DFT results

BeLiP in R3m, no. 160; ensemble Monte Carlo (on r²SCAN's valleys corrected by HSE06); electron velocity roll-off from the peak field E_p to 2E_p 11 %; maximum electron drift velocity 1.57 10⁷ cm/s; field strength at which the electron drift velocity rises to 90% of its maximum 150 kV/cm; Monte Carlo electron mobility along the field 350 cm2/V·s; ensemble-averaged electron energy at a field strength of 100 kV/cm 0.074 eV; average electron transit velocity for the first 50 nm traveled in a 100 kV/cm field 1.18 10⁷ cm/s